First-principles data

Te (space group Pm-3m, no. 221) by DFT-PBE => unit-cell volume (1 atom) 32.78 Å³
CoCO3 (space group R-3c, no. 167) by B3LYP => volume of the conventional unit cell (hexagonal axes, 30 atoms) 289.5 Å³, volume per atom 9.650 Å³
CrCu8 (space group I4/mmm, no. 139) by DFT (r2SCAN) => unit-cell volume 214.0 Å³, number of atoms in the cell 18
Au by WC => volume of the unit cell (4 atoms) 69.66 Å³, volume per atom 17.41 Å³
SrCd7Zn8Te12Se4 (space group P1, no. 1) by HSEsol => cell volume V (Z = 1) 943.7 Å³
HfTiB4 (space group P6/mmm) by DFT (r2SCAN) => unit-cell volume 55.20 Å³, number of atoms in the cell 6
MgF2 (space group Pbcn) by DFT (r2SCAN) => cell volume V 128.4 Å³, number of formula units Z 4, volume per atom 10.70 Å³
MgSc5CuNi5 (space group Cm, no. 8) by hybrid DFT (HSE06) => unit-cell volume 376.9 Å³, number of formula units Z 2, volume per atom 15.70 Å³